First-principles data

When bismuth chromite [Pnma, No. 62] is calculated with r²SCAN+U, the unit cell volume is 245.6 Å³ and the number of formula units Z is 4.